[r²SCAN] orthorhombic SrMgPt2Ga4 intermetallic [Amm2, no. 38]: Pt 5d orbital occupancy per atom = 9.1, centroid of the occupied Pt 5d PDOS (EF = 0) = -3.75 eV, Ga 4s orbital occupancy per atom = 1.3, centroid of the occupied Ga 4s PDOS (EF = 0) = -6.42 eV, Ga 4p orbital occupancy per atom = 2.3, centroid of the occupied Ga 4p PDOS (EF = 0) = -3.26 eV
[r2SCAN+rVV10] tetragonal C14H4N2O8Zn2 [P42/mnm, no. 136]: N 2p orbital occupancy per atom = 3.6, N 2p-band center vs. VBM (occupied states) = -4.60 eV, H 1s orbital occupancy per atom = 0.7, H 1s-band center vs. VBM (occupied states) = -6.02 eV